Simulation summary

DyInI3Br in Pc / r2SCAN+rVV10 / unit cell volume (12 atoms) 483.7 Å³ / volume per atom 40.31 Å³
In (indium metal) in No. 223 / PBEsol+D3(BJ) / unit cell volume (8 atoms) 196.6 Å³
Ba2SeCl2 in P-3m1 / r²SCAN / volume of the unit cell 171.9 Å³ / number of atoms in the cell 5 / volume per atom 34.38 Å³
CoAl (cobalt monoaluminide) in No. 198 / r²SCAN / unit-cell volume 94.07 Å³ / number of formula units Z 4
zincblende gallium mononitride / DFT-LDA / volume of the conventional unit cell 89.18 Å³ / number of atoms in the cell 8 / volume per atom 11.15 Å³
Ir2Pt7 in No. 162 / GGA-PBEsol / volume of the unit cell 133.3 Å³ / number of formula units Z 1
Mg2Hg2Se2TeS in No. 6 / optB88-vdW / volume of the unit cell 232.1 Å³ / number of formula units Z 1 / volume per atom 29.01 Å³
chalcopyrite silver gallium disulfide in No. 122 / r²SCAN / unit cell volume (16 atoms) 344.3 Å³ / volume per atom 21.52 Å³
MnCoPt in P3m1 / MACE-MPA-0 (machine-learned potential) (remark: doubtful) / unit-cell volume 40.21 Å³ / number of formula units Z 1
Pt5ZnSi in No. 123 / r²SCAN / conventional cell volume (Z = 1) 106.0 Å³
Dy3Ni3Cu in No. 63 / r²SCAN / unit cell volume 505.7 Å³ / number of formula units Z 4
Pt3Al3Si4 in Im-3m / GGA-PBE / cell volume 640.8 Å³ / number of atoms in the cell 40
EuTl3 in No. 194 / r²SCAN / unit cell volume 228.1 Å³ / number of formula units Z 2 / volume per atom 28.51 Å³
AgReF6 in No. 132 / r²SCAN / conventional cell volume 231.4 Å³ / number of formula units Z 2 / volume per atom 14.46 Å³
Na2SnI2Cl2 in No. 65 / GGA-PBEsol / volume of the conventional unit cell (Z = 2) 439.0 Å³
PdAuBe2 in Fm-3m / r²SCAN / unit cell volume (Z = 4) 190.9 Å³
MgZnSi in No. 189 / DFT-LDA / cell volume (9 atoms) 143.5 Å³ / volume per atom 15.95 Å³
AgTiF5 in No. 44 / r²SCAN / unit cell volume (Z = 4) 437.1 Å³
Tl2TeCl2Br4 in No. 87 / GGA-PBEsol / volume of the unit cell 556.6 Å³ / number of formula units Z 2
Cu2HgZrSe2Te2 in No. 42 / DFT-LDA / volume of the unit cell (Z = 4) 823.2 Å³
MoSi2-type Au2Al in I4/mmm / r2SCAN+SOC / volume of the unit cell 97.59 Å³ / number of atoms in the cell 6
V7Cu in No. 139 / HSE / conventional cell volume (Z = 2) 206.5 Å³ / volume per atom 12.90 Å³
Mo2NbCN2 in No. 6 / PET-MAD-S 1.6 (machine-learned potential) / unit cell volume (Z = 1) 67.02 Å³
TiVSi2 in No. 65 / GGA-PBE / unit-cell volume (Z = 2) 111.0 Å³